First-principles data

Compound; Space group; Functional; E_form [eV per atom]
Cl₃CsTa; P6₃/mmc; GGA-PBEsol; -1.31
AlHf₃N; Cmcm; SCAN; -1.01
GeLi₂PbSeTe₃; Cm; MACE-MPA-0 (machine-learned potential); -0.55
YRh4ZnIn2; P4/mmm; r²SCAN; -0.66
As₃Si₃Tl; Pbam; r2SCAN+rVV10; -0.10
Li₃NbS₄; P4̄3m; GGA-PBEsol; -1.13
MnPtSe4; C2/m; LDA; -0.36
As₄Ca₂HfY; P2/m; r²SCAN; -1.40